Simulation summary

CaNiS$_{3}$Y (space group Cmcm) was studied in r2SCAN, where its magnetic moment equals 1.00 μB/formula unit.
Within r2SCAN, Ta$_{2}$Te$_{3}$ (space group C2/m) is found to have a net magnetic moment of 0.00 μB per formula unit.
O$_{4}$TaTi (space group C2/m) was studied in r2SCAN, where its net magnetic moment equals 1.00 μB per formula unit.
Within r2SCAN+rVV10, Co$_{2}$PdSe$_{12}$Ta$_{4}$ (space group C2/m) is found to have a total spin moment of 0.00 μB per formula unit.
BCa$_{2}$IN$_{2}$ (space group C2/m) was studied in r2SCAN, where its total spin moment equals 0.00 μB per formula unit.
CrMg$_{7}$O$_{48}$Ta$_{16}$ (space group Fmmm) was studied in PBEsol, where its total magnetic moment per formula unit equals 3.98 μB.
C$_{7}$Nb$_{8}$ (space group Fm$\bar{3}$m) was studied in r2SCAN, where its total magnetic moment equals 0.00 μB per formula unit.
Within PBE, Pb$_{2}$FeTaO$_{6}$ (lead iron tantalate) (space group Pmm2) (remark: not the ground state) is found to have a total spin moment of 4.43 μB per formula unit.
BaO$_{6}$Ru$_{2}$Sr (space group Fm$\bar{3}$m) was studied in r2SCAN (remark: another spin order may be lower), where its net magnetic moment equals 4.13 μB/formula unit.
Within r2SCAN+U, Co$_{4}$KO$_{12}$P$_{3}$ (space group Pnnm) is found to have a total spin moment per formula unit of 6.0 μB.
B$_{4}$ScU (space group P6/mmm) was studied in r2SCAN, where its magnetic moment equals 1.28 μB/formula unit.
Within rev-vdW-DF2, FeH$_{2}$O$_{2}$ (space group P$\bar{3}$m1) (remark: other calculations of this phase find no net moment) is found to have a total spin moment of 4.0 μB/formula unit.
NdO$_{2}$ (neodymium dioxide) (space group Pa$\bar{3}$) was studied in PBE (remark: 4f moments left out), where its net magnetic moment equals 1.00 μB/formula unit.
hexagonal vanadium diboride was studied in optB86b-vdW, where its total spin moment per formula unit equals 0.00 μB.
SrLa8MgSi6O26 (space group P3) was studied in r2SCAN, where its magnetic moment per formula unit equals 0.00 μB.
Within r2SCAN+U, AgCl$_{5}$PuRb (space group C2/c) is found to have a magnetic moment of 5.00 μB/formula unit.
Within r2SCAN+U, B1 manganese(II) oxide is found to have a magnetic moment of 0.00 μB per formula unit.
Within r2SCAN+U, B$_{8}$Fe$_{3}$MgO$_{16}$ (space group C2) is found to have a net moment m per formula unit of 0.00 Bohr magnetons.
Within r2SCAN, ZnCN$_{2}$ (zinc cyanamide) (space group I$\bar{4}$2d) is found to have a net moment of 0.00 μB/formula unit.
CeCuSi (space group P6$_{3}$/mmc) was studied in r2SCAN (remark: the magnetic order is undecided), where its magnetic moment equals 1.05 μB/formula unit.
C$_{2}$Mo$_{2}$V (space group Pbcn) was studied in r2SCAN, where its net magnetic moment equals 0.00 μB per formula unit.
Within r2SCAN+rVV10, Sc$_{2}$Te$_{4}$V (space group Cm) is found to have a net moment m per formula unit of 0.00 Bohr magnetons.
Ge$_{2}$SSe (space group Pmn2$_{1}$) was studied in r2SCAN+rVV10, where its magnetic moment per formula unit equals 0.00 μB.
Li$_{2}$MgPb (space group Fm$\bar{3}$m) was studied in r2SCAN+rVV10, where its net moment per formula unit equals 0.00 μB.